Formula  Symmetry  Functional  Remark  Result  experiment
strontium nickel oxide Sr3Ni2O6  R-3c, #167  r²SCAN+U  -  energy above hull 0.0 meV/atom; density 5.65 g/cm³  -
strontium calcium bismuth iodide SrCaBiI  R-3m, #166  r²SCAN+rVV10  -  energy above hull 48 meV/atom; cohesive energy 3.43 eV/atom; density 4.76 g/cm³; formation energy with spin-orbit coupling -1.368 eV/atom  -
LuCrO4  I4122  r²SCAN+U  -  energy above hull 0.0 meV/atom; density 6.39 g/cm³  -
CaLa2Al2  Cmmm  r2SCAN meta-GGA  -  energy above hull 66 meV/atom; cohesive energy 3.74 eV/atom; density 3.79 g/cm³  -
MnO2  P42/m  r²SCAN+U  -  energy above hull 27 meV/atom; density 3.46 g/cm³  MnO2 (phase not stated): density = 4.9 g/cm³ (specific gravity)
WOTe7Br5  Pcca  r²SCAN+rVV10  -  energy above hull 4 meV/atom; cohesive energy 3.05 eV/atom; density 5.63 g/cm³; formation energy with spin-orbit coupling -0.461 eV/atom  -
barium samarium iron sulfide BaSm2FeS5  I4/mcm, #140  r2SCAN meta-GGA  4f levels left out  energy above hull 30 meV/atom; density 5.30 g/cm³; net moment without 4f moments 0.00 μB per formula unit  -
strontium gallium iridium oxide SrGaIrO5  C2/c, #15  r2SCAN meta-GGA  -  energy above hull 27 meV/atom; cohesive energy 5.10 eV/atom; density 6.85 g/cm³; formation energy with spin-orbit coupling -1.870 eV/atom  -
AcKTe2O8  C2/m, #12  r2SCAN meta-GGA  -  energy above hull 0.0 meV/atom; cohesive energy 4.48 eV/atom; density 5.83 g/cm³; formation energy with spin-orbit coupling -1.826 eV/atom  -
C24H18N4  P-1, #2  r²SCAN+rVV10  -  energy above hull 236 meV/atom; cohesive energy 5.29 eV/atom; density 1.39 g/cm³  -
Ba6SeS5  C2/m, #12  r²SCAN+rVV10  -  energy above hull 3 meV/atom; cohesive energy 5.06 eV/atom; density 4.43 g/cm³  -
barium cerium cadmium selenide Ba2CeCdSe5  Cmc21, #36  r²SCAN+rVV10  -  energy above hull 7 meV/atom; cohesive energy 4.50 eV/atom; density 5.69 g/cm³  -
calcium lead chloride Ca5PbCl12  C2/m, #12  r²SCAN+rVV10  -  energy above hull 41 meV/atom; cohesive energy 4.21 eV/atom; density 2.75 g/cm³; formation energy with spin-orbit coupling -2.526 eV/atom  -
GaPoCl  Pnnm  r²SCAN+rVV10  -  energy above hull 0.0 meV/atom; cohesive energy 3.05 eV/atom; density 5.84 g/cm³; formation energy with spin-orbit coupling -0.730 eV/atom  -
Li4SeO5  C2/c, #15  r2SCAN meta-GGA  -  energy above hull 0.0 meV/atom; cohesive energy 4.04 eV/atom; density 3.23 g/cm³  -
Ge2Ta2O12S  Cc, #9  r2SCAN meta-GGA  -  energy above hull 5 meV/atom; cohesive energy 5.77 eV/atom; density 4.60 g/cm³; formation energy with spin-orbit coupling -2.195 eV/atom  -
neptunium titanium oxide NpTi2O6  C2/m, #12  r2SCAN meta-GGA  -  energy above hull 0.0 meV/atom; cohesive energy 6.88 eV/atom; density 6.39 g/cm³; formation energy with spin-orbit coupling -3.460 eV/atom  -
C14H11O4Rb  C2/c, #15  r²SCAN+rVV10  -  energy above hull 145 meV/atom; cohesive energy 5.25 eV/atom; density 1.79 g/cm³  -
Ba3Th2HfAs6  C2/m  r²SCAN+rVV10  -  energy above hull 27 meV/atom; cohesive energy 5.16 eV/atom; density 6.97 g/cm³; formation energy with spin-orbit coupling -1.462 eV/atom  -
barium gold sulfide BaAuS6  P-1, #2  r²SCAN+rVV10  -  energy above hull 97 meV/atom; cohesive energy 3.65 eV/atom; density 4.50 g/cm³; formation energy with spin-orbit coupling -0.589 eV/atom  -
RbBrCl6  C2/m, #12  r²SCAN+rVV10  -  energy above hull 40 meV/atom; cohesive energy 1.97 eV/atom; density 2.55 g/cm³  -
barium selenide Ba2Se3  Cmc21, #36  r²SCAN+rVV10  -  energy above hull 85 meV/atom; cohesive energy 4.37 eV/atom; density 5.20 g/cm³  -
Ba3Pb2B3O9Br  C2221, #20  r2SCAN meta-GGA  -  energy above hull 0.0 meV/atom; cohesive energy 5.75 eV/atom; density 5.90 g/cm³; formation energy with spin-orbit coupling -2.539 eV/atom  -
manganese tin chloride MnSn5Cl12  C2/m, #12  r²SCAN+U+rVV10  -  energy above hull 88 meV/atom; density 3.51 g/cm³; formation energy with spin-orbit coupling -1.128 eV/atom  -